Simulation summary

Within r²SCAN+rVV10, rhombohedral CdZn$_4$Se$_3$Te$_2$ (R3m, #160) is found to have a hole mass (harmonic mean over directions) of 0.293 m_e.

Within DFT-r2SCAN, Rb4ZrO4 (P-1) is found to have a formation energy of -2.20 eV/atom.

tetragonal NiHf$_2$N$_2$ (I4/mmm, #139) was studied in DFT-r2SCAN, where its calculated band gap with spin-orbit coupling equals 0.00 eV.

Within GAM, rhombohedral Li$_2$TlPBr$_6$ (R$\bar{3}$, #148) is found to have a lowest optical phonon at the zone centre (negative if imaginary) of -102.9 cm⁻¹.